DFT results

Zr2Se5S (space group Pm), carriers: electrons / hybrid DFT (HSE06) / HSE06 electron effective mass along the lightest direction: 0.12 m_0 / maximum eigenvalue of the electron effective mass tensor at the HSE06 level: 4.29 m_0 / assured conduction-band density of states effective mass at the HSE06 level: 1.06 m_0 / electron complexity factor (HSE06): 5.4 / assured Nv*K* for electrons (HSE06): 5.4 / minimum vertical separation between the two lowest conduction bands near the CBM (HSE06): 0.20 eV
BaLaNO (space group R3m), +0.5% biaxial strain in the (10-10) plane / DFT (PBEsol) / lowest Γ-point phonon frequency excluding acoustic modes (imaginary reported as negative): 52.68 cm-1
Al(110) (Fm-3m) deposited on ZnSnSb2(110) (I-42d), lattice match 3 / r2SCAN+rVV10 (remark: this method failed a lab check: work of separation) / work of interfacial separation: 1.09 J m-2
RuCo2Ag (space group P3m1) / PBEsol+DMFT / highest long-lived on-site d-electron moment in the paramagnetic (PM) phase: 1.088 Bohr magnetons / max. d-shell μ_inst: 1.720 Bohr magnetons / quasiparticle mass renormalisation: 2.415
Hg3OCl4 (space group P213) / r2SCAN+rVV10 / shear modulus of elasticity: 9 GPa / Young's modulus (Y): 25 GPa
CsAs2Se3 (space group Pnma), H at an interstitial site (H_i), in the growth that favours it most / r2SCAN+rVV10 with HSE06 band edges / formation energy with the Fermi level at midgap: 1.24 eV
brookite TiO2, +0.75% biaxial strain in the (001) plane / DFT (r2SCAN) / electron effective mass: 1.43 m_0 [experiment: unstrained TiO2 (anatase, I41/amd): electron mass 1 m_e (approximate)]
CoAl deposited on Ge(100) / r2SCAN with HSE06 band edges (remark: this method failed its lab check) / electron Schottky barrier: 0.66 eV / hole Schottky barrier: 0.00 eV
CeIn2WO8 (space group Cmmm) / DFT (r2SCAN) / formation energy relative to the convex hull: 41 meV/atom / atomisation energy per atom: 5.72 eV per atom / volumetric mass density: 7.19 g/cm^3 / ΔEf with SOC: -2.427 eV per atom
Al5NP4 (space group I-4) / DFT (PBEsol) / lowest Γ-point phonon frequency excluding acoustic modes (imaginary reported as negative): 159.2 cm-1 / mean electronic dielectric constant ε∞: 8.482 / lattice thermal conductivity (κxx + κyy + κzz)/3 at 300 K: 44.02 W/(m K) / κL perpendicular to c at 300 K: 44.90 W/(m K) / c-axis component of the lattice thermal conductivity tensor at 300 K: 42.25 W/(m K) / mean κ_lat of the monoisotopic crystal at T = 300 K: 44.02 W/(m K)
Ca2Sb2S5 (space group P2_1/c) / r2SCAN+rVV10 / electron effective mass: 0.35 m_0
Pt4Se3S (space group I-42m) / DFT-LDA (remark: doubtful: the cell and its end members may not have kept one structure) / alloy formation enthalpy from the P42/mmc parent compounds PtS and PtSe: 14.60 meV/atom